First-principles data

amorphous 36.1Al$_{2}$O$_{3}$·63.9TiO$_{2}$; r2SCAN+rVV10 (remark: a learned potential made the glass); constant-volume specific heat (harmonic approximation, 500 K) 0.902 J/(g K); constant-volume specific heat (harmonic approximation, 600 K) 0.944 J/(g K)
tetragonal BaCl$_{3}$Rb (space group P4/mbm); HSE06; D$_{calc}$ 2.780 g/cm³; mean nearest-neighbor separation 3.118 Å; lattice parameter a 8.102 Å; cell parameter along the c axis 5.991 Å; average Ba-site bond length (6 nearest neighbors) 3.024 Å
orthorhombic CuPd$_{5}$Zn$_{2}$ (space group Pbam); r2SCAN; volume-normalised absorption cross-section of a small spherical particle in water over 400–700 nm 19 μm²/μm³; volume-normalised absorption cross-section of a small spherical particle in water over 700–1350 nm 4.7 μm²/μm³
Ba3Sr3As4P2 (space group P-62m); r2SCAN+rVV10; rms atomic displacement of barium per Cartesian direction at 298 K 0.100 Å; rms atomic displacement of strontium per Cartesian direction at 298 K 0.103 Å; rms atomic displacement of arsenic per Cartesian direction at 298 K 0.107 Å; rms atomic displacement of phosphorus per Cartesian direction at 298 K 0.106 Å
monoclinic Ag$_{2}$HgS$_{2}$Se$_{2}$Si(100) (space group C2), terminated by half a plane of Ag over Se, from the bulk band edges; HSE06; conduction band minimum below the vacuum level 4.22 eV
triclinic B$_{2}$O$_{8}$Sr$_{4}$ (space group P-1); r2SCAN; average electron effective mass 0.78 m_0
monoclinic Al$_{3}$C$_{3}$Sc$_{4}$Ta$_{2}$ (space group C2/c); r2SCAN; principal component of the electric field gradient at the tantalum site 8.77 ×10²¹ V/m²; asymmetry parameter of the electric field gradient at Ta 0.42; absolute value of eQV_zz/h at the tantalum nucleus 672 MHz; Ta NQR frequency ν$_{NQR}$ (highest line) 142 MHz
triclinic C$_{8}$H$_{18}$Cu$_{3}$N$_{12}$O$_{6}$S$_{2}$(10-1) (space group P-1), terminated by N over CuHO; r2SCAN+rVV10; displacement of surface nitrogen atoms away from the middle of the slab -0.47 Å